Calculated properties

Calculations on Zn₅Cu₄Ta (space group P4/mmm) with DFT-r2SCAN yield a DOS at the Fermi level of 0.26 per eV per atom.
Calculations on AlAu₅Cu₂(041) surface (space group Pbam) with DFT-r2SCAN yield a γ_surf of 1.01 J/m^2.
With DFT-r2SCAN, we obtain for Ni₂HfB₄ (space group Immm) a magnetic moment per atom of 0.05 μB per atom.
With HSE06 with spin–orbit coupling, we obtain for In₂Ba (space group Imma) a Seebeck coefficient at zero doping and T = 300 K of 1 μV/K, a Seebeck coefficient at zero doping and T = 600 K of 2 μV/K and a Seebeck coefficient at zero doping and T = 900 K of 4 μV/K.
With r2SCAN+rVV10, we obtain for Bi3SbAs4 (space group Pm-3m) a Fermi-level DOS projected onto Bi 6s orbitals (per eV per Bi atom) of 0.017, a Fermi-level DOS projected onto Bi 6p orbitals (per eV per Bi atom) of 0.067, a Fermi-level DOS projected onto Sb 5s orbitals (per eV per Sb atom) of 0.024, a Fermi-level DOS projected onto Sb 5p orbitals (per eV per Sb atom) of 0.22, a Fermi-level DOS projected onto As 4s orbitals (per eV per As atom) of 0.010 and a Fermi-level DOS projected onto As 4p orbitals (per eV per As atom) of 0.096.
With r2SCAN+rVV10, we obtain for AuY₅Te₄ (space group I4/m) a N(EF) with SOC of 0.32 per eV per atom.
Calculations on P_S in ordered SrHf₀.₅Zr₀.₅S₃ (space group P2₁/c) with r2SCAN, against HSE06's band edges yield an acceptor-related emission peak energy of 0.63 eV and a classical energy barrier to non-radiative capture at the defect of 0.22 eV.
With DFT-r2SCAN, we obtain for amorphous Zr₅₄Ni₂₁Cu₁₇Si₈ (at.%) (remark: a learned potential made the glass; this method failed its lab check) a thermal conductivity at 600 K of 8.59 W/mK.
Calculations on LiGeTaWO₈ (space group P4̄2₁m) with DFT-r2SCAN yield a magnetic moment per atom of 0.00 μB per atom.
Calculations on amorphous (HfO₂)₀.₇₄₃(Nb₂O₅)₀.₁₃₈(Sc₂O₃)₀.₀₆(ZrO₂)₀.₀₆ with r2SCAN+rVV10 (remark: a learned potential made the glass) yield a vibrational specific heat (harmonic, T = 100 K) of 0.135 kJ/(kg K), a vibrational specific heat (harmonic, T = 150 K) of 0.205 kJ/(kg K), a vibrational specific heat (harmonic, T = 200 K) of 0.259 kJ/(kg K), a vibrational specific heat (harmonic, T = 250 K) of 0.300 kJ/(kg K), a vibrational specific heat (harmonic, T = 300 K) of 0.330 kJ/(kg K) and a vibrational specific heat (harmonic, T = 400 K) of 0.369 kJ/(kg K).
Calculations on C₄H₁₀N₈O₆Sr (space group P1̄) with r2SCAN+rVV10 shifted to the HSE06 gap yield a n (λ = 589 nm, E at 30° to a) of 1.50, a refractive index at 49° from [001] at a wavelength of 589 nm of 1.79 and a refractive index at 45° from [001] at a wavelength of 589 nm of 2.16.
With r2SCAN+U+rVV10, we obtain for W₆NaCCl₁₈ (space group P1) a bulk modulus B0 of 17 GPa.
Calculations on CuPdSrAsSb (space group P4/nmm) with DFT-PBEsol yield a c44 of 27.95 GPa, a Hill-averaged Poisson ratio of 0.351, a longitudinal wave velocity of the polycrystalline aggregate of 4.072 km s⁻¹, a polycrystalline shear wave velocity of 1.953 km s⁻¹ and a Debye temperature from elastic constants of 239.2 K.
Calculations on BaLa2Cr2TiO9 (space group Cmmm) with r2SCAN+U yield a 5p-projected electron count per Ba site in the occupied bands of 5.9, a normalized first moment of the occupied Ba 5p projected density of states about the VBM of -11.30 eV, a 5d-projected electron count per La site in the occupied bands of 1.1, a normalized first moment of the occupied La 5d projected density of states about the VBM of -3.58 eV, a 4f-projected electron count per La site in the occupied bands of 0.2 and a normalized first moment of the occupied La 4f projected density of states about the VBM of -2.54 eV.
Calculations on ZrYO₃ (space group C2) with DFT-r2SCAN (remark: signs depend on the cell's orientation) yield an e34 coefficient of 0.66 C/m² and an e36 coefficient of 0.11 C/m².
Calculations on the (100) surface of CaGa3Al (space group I4mm) (6.5 Å film) with LDA+SOC (remark: doubtful: it includes the strain energy of another functional's geometry) yield a γ_surf of 0.92 J/m^2.
With PBEsol+DMFT, we obtain for GaPdO₂(112̄0) surface (space group R3̄m) (slab thickness = 7.3 Å) a largest long-lived d-shell local moment in the paramagnetic state of 0.179 Bohr magnetons, a largest instantaneous d-shell magnetic moment of 0.914 Bohr magnetons and a quasiparticle mass enhancement 1/Z of 1.487.
With r2SCAN with HSE06 band edges, we obtain for V_Y in YSr₂SbO₆ (space group P2₁/c) a no-phonon line energy for electron trapping by the defect in charge state -2 of 3.97 eV, a Franck–Condon shift for electron capture at charge -2 of 1.35 eV, a ⟨ħω⟩ (e⁻ capture, initial q = -2) of 49 meV, a lower bound on the Huang–Rhys factor S for electron capture in charge state -2 of 27.4, a classical activation energy for non-radiative electron capture by a centre of charge -2 of 1.27 eV and an emission maximum assuming radiative electron capture by a center of charge -2 of 2.62 eV.
Calculations on Ag₂Ca₂F₇ (space group C2/m) with DFT-r2SCAN yield a theoretical E_gap of 0.00 eV.
With DFT-r2SCAN, we obtain for Y₈Se (space group P6̄2m) a logarithmic volume derivative of the magnetic moment of 2.12 and an inverse volume compressibility of 44.9 GPa.
Calculations on Mg2Cd3TeS4 (space group I-4m2) with r2SCAN+rVV10 yield a modulus of rigidity of 16.1 GPa, a modulus of elasticity of 44.2 GPa, a Poisson's ratio ν of 0.37, a mass density of 4.16 g/cm^3, an inverse volume compressibility of 56.2 GPa and an elastic anisotropy index Aᵁ of 1.2.
With DFT-r2SCAN, we obtain for Cs4LiInSn3 (space group P1) a ΔEf of -0.32 eV per atom.
With r2SCAN+rVV10 shifted to the HSE06 gap, we obtain for YErCBr₂ (space group P3m1) (remark: 4f levels left out) a theoretical offset of the absorption onset above the band gap of 0.12 eV, an optical absorption edge at 10 μm⁻¹ (direct transitions only) of 1.69 eV, a direct absorption coefficient at 589 nm of 19 per μm and an ideal solar cell efficiency for a 0.5 μm thick absorber with direct absorption only of 27.3 %.
Calculations on YBr (space group R-3m) with r2SCAN+rVV10 yield a CBM effective mass of 4.00 m_0.
With DFT-r2SCAN, we obtain for ZrY₂SrN₄ (space group Cmmm) a bulk modulus B0 of 167 GPa.
Calculations on Ga₄PtMn (space group R3̄m) with DFT-r2SCAN yield an atomic volume of 17.3 Å^3/atom.
With r2SCAN+rVV10, we obtain for Rb₂CsBr₃ (space group P3̄m1) an E_hull of 19 meV per atom, a cohesion energy of 3.14 eV per atom and a mass density of 3.55 g/cm^3.
Calculations on InPtF₆ (space group P1̄) with DFT-r2SCAN yield a mean combined spin moment of each Pt atom and the polarization it induces of 1 Bohr magnetons.
With r2SCAN+rVV10, we obtain for Gd₂Cs₂Sb₂Se₉ (space group C2/m) a mass density of 5.62 g/cm^3, a decomposition energy (negative if stable) of 0 meV per atom and a cohesion energy of 3.87 eV per atom.
With r2SCAN+rVV10, we obtain for C10H10N2O3 (space group P21) a distance between the nearest hydrogen and oxygen atoms of 1.00 Å, a distance between the nearest hydrogen and nitrogen atoms of 1.03 Å, a distance between the nearest carbon and hydrogen atoms of 1.08 Å, a distance between the nearest carbon and oxygen atoms of 1.25 Å and a distance between the nearest carbon and nitrogen atoms of 1.33 Å.
With DFT-r2SCAN, we obtain for amorphous (Ga₂O₃)₀.₅₈₇(ZnO)₀.₄₁₃ (remark: a learned potential made the glass) a dielectric constant κ (static) of 11.473.
With DFT-HSE06, we obtain for N_O in amorphous O₆₀Zn₂₀Sn₂₀ (remark: this method missed its lab check; a learned potential made the glass; often inside a band) a σ[ε_vert(0→-1) − E_VBM] over sites of 0.26 eV.